Calculated properties

r2SCAN run on trigonal BaTaSbO6 (space group P-31c), at a temperature of 600 K finished: phonon thermal conductivity = 2.3 W/(m K), phonon thermal conductivity of the isotopically pure crystal = 2.3 W/(m K), lattice contribution to the thermal conductivity with 100 nm grains = 2.0 W/(m K), lattice contribution to the thermal diffusivity = 0.93 mm²/s, isochoric heat capacity per unit volume = 2.42 MJ/(m³ K), anharmonic phonon line width in % of frequency (heat-capacity-weighted average) = 3.5
r2SCAN run on triclinic LaCuW2O8 (space group P-1), at a temperature of 300 K finished: phonon thermal conductivity = 1.8 W/(m K), phonon thermal conductivity of the isotopically pure crystal = 1.8 W/(m K), lattice contribution to the thermal conductivity with 100 nm grains = 1.4 W/(m K), lattice contribution to the thermal diffusivity = 0.75 mm²/s, isochoric heat capacity per unit volume = 2.33 MJ/(m³ K), anharmonic phonon line width in % of frequency (heat-capacity-weighted average) = 4.0